Formula & Space group & Theory & Result \\
\hline
tetragonal CoPt$_{8}$ & I4/mmm & MACE-MPA-0 (machine-learned potential) & unit cell volume (18 atoms) 274.6 Å³ \\
tetragonal ZrNbSb & I4/mmm & DFT (PBEsol) & unit cell volume 247.0 Å³; number of atoms in the cell 12 \\